Computed values

Experimentally, Al3Na4Si3O12Cl (P-43n) has a formation enthalpy of -13458 kJ/mol for Na8Al6Si6O24Cl2, or -3.0322 eV/atom (sodalite, 298.15 K). Calculations on cubic Al3Na4Si3O12Cl in P-43n, cubic with r²SCAN yield an energy of formation of -2.92 eV per atom. Calculations on orthorhombic UAuHgTe3 in Cmcm, orthorhombic with r2SCAN+rVV10 yield an energy of formation of -0.48 eV per atom. With r2SCAN+U+rVV10, we obtain for monoclinic CoCuBi2O6 in Cm, monoclinic an energy of formation of -1.09 eV per atom. Calculations on Ca2LaInSi in I4mm with r²SCAN yield an energy of formation of -0.44 eV per atom. With GGA-PBEsol, we obtain for tetragonal MgSr4S5 in I4/mmm, tetragonal an energy of formation of -2.00 eV per atom. Calculations on trigonal AgPd2Mg6 in P-3m1, trigonal with r²SCAN yield an energy of formation of -0.37 eV per atom. With LAK, we obtain for tetragonal Bi2Sr5OSe in P4/mmm, tetragonal (remark: doubtful: it includes the strain energy of another functional's geometry) an energy of formation of -1.69 eV per atom. In the lab, TiC (Fm-3m) shows a formation enthalpy of -184.1 kJ/mol, or -0.954 eV/atom (298.15 K, oxygen bomb calorimetry). With HSE, we obtain for hexagonal TiC in P-6m2, hexagonal (remark: doubtful: it includes the strain energy of another functional's geometry) an energy of formation of -0.24 eV per atom. Calculations on orthorhombic Pd3IrV2 in Pmm2, orthorhombic with r²SCAN yield an energy of formation of -0.31 eV per atom. Calculations on Mg3CuIn in C2/m with r²SCAN yield an energy of formation of -0.07 eV per atom. With r²SCAN, we obtain for rhombohedral UErC2 in R-3m, rhombohedral an energy of formation of -0.48 eV per atom. Calculations on orthorhombic Rh6LuY2Ca3 in Cmmm, orthorhombic with GGA-PBEsol yield an energy of formation of -0.57 eV per atom. With r²SCAN, we obtain for tetragonal Ni9TaSb2 in P4/mmm, tetragonal an energy of formation of -0.17 eV per atom. Calculations on tetragonal ScYSbAsO8 in I-4m2, tetragonal with LDA (remark: doubtful: it includes the strain energy of another functional's geometry) yield an energy of formation of -2.55 eV per atom. Calculations on Tl2Y2HfSe6 in C2/m with r2SCAN+rVV10 yield an energy of formation of -1.57 eV per atom. With r²SCAN, we obtain for MnCo in R-3m an energy of formation of 0.08 eV per atom. Calculations on Mg2Cd4SeTe5 in P3m1 with GGA-PBEsol yield an energy of formation of -0.55 eV per atom. With PBEsol+D3(BJ), we obtain for orthorhombic HgInO in Cmme, orthorhombic (remark: doubtful: it includes the strain energy of another functional's geometry) an energy of formation of -0.16 eV per atom. Calculations on Ag2SnTe2Se in Cmc21 with r2SCAN+rVV10 yield an energy of formation of -0.15 eV per atom. With r²SCAN, we obtain for tetragonal VCaO2H in P4/mmm, tetragonal an energy of formation of -2.28 eV per atom. With r²SCAN, we obtain for cubic SrSnO3 in Pm-3m an energy of formation of -2.45 eV per atom. With r²SCAN, we obtain for Ni2CoSb in P4/mmm an energy of formation of 0.01 eV per atom. Calculations on monoclinic Pb2As2S5 in P2_1, monoclinic with r²SCAN yield an energy of formation of -0.40 eV per atom. With r²SCAN, we obtain for tetragonal ZnW4Ta5 in P4/mmm, tetragonal an energy of formation of -0.07 eV per atom. Calculations on tetragonal Al3GaPt4Y2 in P-4m2, tetragonal with r²SCAN yield an energy of formation of -1.17 eV per atom. Calculations on rhombohedral Ac2SH4 in R-3m, rhombohedral with r2SCAN+SOC yield an energy of formation of -1.19 eV per atom. Calculations on HgCdSeS in R3m with r²SCAN yield an energy of formation of -0.51 eV per atom. With r²SCAN, we obtain for tetragonal ZnMo2Ti3 in P4/mmm, tetragonal an energy of formation of -0.14 eV per atom. Calculations on orthorhombic SnAlBa in Pnma, orthorhombic with r²SCAN yield an energy of formation of -0.51 eV per atom. Calculations on tetragonal Zn3MgSe4 in I-42m, tetragonal with r²SCAN yield an energy of formation of -0.99 eV per atom. With r²SCAN, we obtain for orthorhombic Mg14YSb in Amm2, orthorhombic an energy of formation of -0.07 eV per atom. With r²SCAN, we obtain for monoclinic Al3Rh2Y2 in C2/m, monoclinic an energy of formation of -0.90 eV per atom.